Simulation summary

Formula, Symmetry, Theory, "Calculated conduction band minimum relative to the small hole polaron level, with any spin-orbit correction to E_g [eV]"
CaSn3F12, P1, "derived from HSE06, and from the study of self-trapping (r2SCAN, with the carrier's self-interaction removed), with any spin-orbit correction", 1.76
Cs2CuAlCl6, C2/c, "derived from HSE06, and from the study of self-trapping (r2SCAN, with the carrier's self-interaction removed), with any spin-orbit correction", 2.51